First-principles data

We ran DFT-r2SCAN on the (110) surface of AgInS2 [Pna21] (remark: may be polar) and found that its specific surface energy is 0.46 J m-2.
We ran DFT-r2SCAN on Ba3MgRe2N6 [P-3m1] and found that its minimum Re–N interatomic distance is 1.78 Å, its minimum Mg–N interatomic distance is 2.28 Å and its minimum Ba–N interatomic distance is 2.81 Å.
We ran DFT-r2SCAN on Hf2PtGe [P21/m] (+0.5% (001) biaxial strain) and found that its volume is 19.0 Å³/atom.
When LiAlTe2 [I-42d] is calculated with full matrix elements in PBEsol, on HSE06's bands, the electron mobility μe (full matrix elements) is 160 cm²/(V s).